{"compound": "monoclinic Ba6 Cl3 P1 Se2", "space_group": "C2/m", "method": "r2SCAN+rVV10", "imaginary dielectric function ε2 (interband only) at 3 eV": 1.7, "imaginary dielectric function ε2 (interband only) at 5 eV": 2.8}
{"compound": "hexagonal Ge1 Mn1 Pt1", "space_group": "P6̄m2", "method": "r²SCAN", "imaginary dielectric function ε2 (interband only) at 3 eV": 15, "imaginary dielectric function ε2 (interband only) at 5 eV": 9.1}
{"compound": "hexagonal Ga6 Sc1 Y2", "space_group": "P6/mmm", "method": "r²SCAN", "imaginary dielectric function ε2 (interband only) at 3 eV": 15, "imaginary dielectric function ε2 (interband only) at 5 eV": 11}
{"compound": "orthorhombic Au5 Pd6 S1", "space_group": "Immm", "method": "r²SCAN", "imaginary dielectric function ε2 (interband only) at 3 eV": 11, "imaginary dielectric function ε2 (interband only) at 5 eV": 5.9}
{"compound": "tetragonal Cu5 Ga2 Ti1", "space_group": "P4/mmm", "method": "r²SCAN", "imaginary dielectric function ε2 (interband only) at 0.5 eV": 44, "imaginary dielectric function ε2 (interband only) at 0.75 eV": 28, "imaginary dielectric function ε2 (interband only) at 1 eV": 29, "imaginary dielectric function ε2 (interband only) at 1.25 eV": 27, "imaginary dielectric function ε2 (interband only) at 1.5 eV": 22, "imaginary dielectric function ε2 (interband only) at 2 eV": 16}
{"compound": "monoclinic Ca2 Pd1 Zn1", "space_group": "P2₁/m", "method": "r²SCAN", "imaginary dielectric function ε2 (interband only) at 0.5 eV": 43, "imaginary dielectric function ε2 (interband only) at 0.75 eV": 40, "imaginary dielectric function ε2 (interband only) at 1 eV": 27, "imaginary dielectric function ε2 (interband only) at 1.25 eV": 16, "imaginary dielectric function ε2 (interband only) at 1.5 eV": 13, "imaginary dielectric function ε2 (interband only) at 2 eV": 12}
{"compound": "orthorhombic C2 P1 V4", "space_group": "Cmcm", "method": "r²SCAN", "imaginary dielectric function ε2 (interband only) at 3 eV": 14, "imaginary dielectric function ε2 (interband only) at 5 eV": 11}
{"compound": "hexagonal C2 Sc3 Zn1", "space_group": "P6₃/mmc", "method": "r²SCAN", "imaginary dielectric function ε2 (interband only) at 3 eV": 7.9, "imaginary dielectric function ε2 (interband only) at 5 eV": 5.3}
{"compound": "TiZnSn", "space_group": "Amm2", "method": "r²SCAN", "imaginary dielectric function ε2 (interband only) at 3 eV": 17, "imaginary dielectric function ε2 (interband only) at 5 eV": 14}
{"compound": "hexagonal Ba1 Ge1 Zn1", "space_group": "P6₃/mmc", "method": "r²SCAN", "imaginary dielectric function ε2 (interband only) at 3 eV": 13, "imaginary dielectric function ε2 (interband only) at 5 eV": 7.0}
{"compound": "monoclinic Mg1 Pd3 Sn1", "space_group": "C2/c", "method": "r²SCAN", "imaginary dielectric function ε2 (interband only) at 0.5 eV": 65, "imaginary dielectric function ε2 (interband only) at 0.75 eV": 29, "imaginary dielectric function ε2 (interband only) at 1 eV": 20, "imaginary dielectric function ε2 (interband only) at 1.25 eV": 13, "imaginary dielectric function ε2 (interband only) at 1.5 eV": 11, "imaginary dielectric function ε2 (interband only) at 2 eV": 8.2}
{"compound": "NdPt2Si2", "space_group": "P4/nmm", "method": "r²SCAN", "imaginary dielectric function ε2 (interband only) at 3 eV": 9.7, "imaginary dielectric function ε2 (interband only) at 5 eV": 9.0}
{"compound": "tetragonal Mo1 Ni4", "space_group": "I4/m", "method": "r²SCAN", "imaginary dielectric function ε2 (interband only) at 0.5 eV": 84, "imaginary dielectric function ε2 (interband only) at 0.75 eV": 51, "imaginary dielectric function ε2 (interband only) at 1 eV": 42, "imaginary dielectric function ε2 (interband only) at 1.25 eV": 49, "imaginary dielectric function ε2 (interband only) at 1.5 eV": 50, "imaginary dielectric function ε2 (interband only) at 2 eV": 52}
{"compound": "orthorhombic Ir1 La3 Sr1", "space_group": "Imma", "method": "r²SCAN", "imaginary dielectric function ε2 (interband only) at 0.5 eV": 63, "imaginary dielectric function ε2 (interband only) at 0.75 eV": 41, "imaginary dielectric function ε2 (interband only) at 1 eV": 36, "imaginary dielectric function ε2 (interband only) at 1.25 eV": 28, "imaginary dielectric function ε2 (interband only) at 1.5 eV": 17, "imaginary dielectric function ε2 (interband only) at 2 eV": 16}
{"compound": "Ti2Zn2In", "space_group": "Cmmm", "method": "r²SCAN", "imaginary dielectric function ε2 (interband only) at 3 eV": 10, "imaginary dielectric function ε2 (interband only) at 5 eV": 19}
{"compound": "hexagonal Ag1 Al6 Ti1", "space_group": "P6̄m2", "method": "r²SCAN", "imaginary dielectric function ε2 (interband only) at 3 eV": 25, "imaginary dielectric function ε2 (interband only) at 5 eV": 5.0}
{"compound": "orthorhombic Ag3 Ca4 Pd1", "space_group": "Pmm2", "method": "r²SCAN", "imaginary dielectric function ε2 (interband only) at 3 eV": 4.1, "imaginary dielectric function ε2 (interband only) at 5 eV": 2.9}
{"compound": "6R-CaSi₂", "space_group": "R3̄m", "method": "r²SCAN", "imaginary dielectric function ε2 (interband only) at 3 eV": 15, "imaginary dielectric function ε2 (interband only) at 5 eV": 9.4}
{"compound": "tetragonal Ga6 Hf1 Mg1", "space_group": "P4/mmm", "method": "r²SCAN", "imaginary dielectric function ε2 (interband only) at 3 eV": 17, "imaginary dielectric function ε2 (interband only) at 5 eV": 7.2}
{"compound": "orthorhombic N1 Nb2 Pt1", "space_group": "Cmcm", "method": "r²SCAN", "imaginary dielectric function ε2 (interband only) at 0.5 eV": 52, "imaginary dielectric function ε2 (interband only) at 0.75 eV": 36, "imaginary dielectric function ε2 (interband only) at 1 eV": 41, "imaginary dielectric function ε2 (interband only) at 1.25 eV": 35, "imaginary dielectric function ε2 (interband only) at 1.5 eV": 36, "imaginary dielectric function ε2 (interband only) at 2 eV": 30}
{"compound": "tetragonal Nb1 Pd14 Ti1", "space_group": "P4/mmm", "method": "r²SCAN", "imaginary dielectric function ε2 (interband only) at 3 eV": 18, "imaginary dielectric function ε2 (interband only) at 5 eV": 5.4}
{"compound": "LaAg2GaSn", "space_group": "P4/nmm", "method": "r²SCAN", "imaginary dielectric function ε2 (interband only) at 0.5 eV": 71, "imaginary dielectric function ε2 (interband only) at 0.75 eV": 32, "imaginary dielectric function ε2 (interband only) at 1 eV": 22, "imaginary dielectric function ε2 (interband only) at 1.25 eV": 19, "imaginary dielectric function ε2 (interband only) at 1.5 eV": 17, "imaginary dielectric function ε2 (interband only) at 2 eV": 15}
{"compound": "tetragonal Ga1 Mg1 N1 Sc2", "space_group": "P4/mmm", "method": "r²SCAN", "imaginary dielectric function ε2 (interband only) at 3 eV": 14, "imaginary dielectric function ε2 (interband only) at 5 eV": 7.8}
{"compound": "Ag3Mg4F12", "space_group": "Im-3", "method": "r²SCAN", "imaginary dielectric function ε2 (interband only) at 3 eV": 1.1, "imaginary dielectric function ε2 (interband only) at 5 eV": 0.16}